Computed values

zinc sulfide (P3m1), T/K = 300
functional: r2SCAN
lattice contribution to the thermal conductivity parallel to a: 33 W/(m K)
lattice contribution to the b-axis thermal conductivity: 33 W/(m K)
c-axis lattice thermal conductivity: 30 W/(m K)
observed: ZnS (F-43m): thermal conductivity = 27.2 W/(m K) (298 K, multispectral-grade CVD); ZnS (wurtzite, P63mc): thermal conductivity = 27 W/(m K) (in the basal plane)